Calculated properties

With r2SCAN+SOC, we obtain for Ta<sub>4</sub>Nb<sub>2</sub>MoW<sub>5</sub> (I4mm) (remark: doubtful: it includes the strain energy of another functional's geometry) an energy of mixing from Ta2NbMo3 and Ta2NbW3 in the P4/mmm structure of 0.038 meV/atom.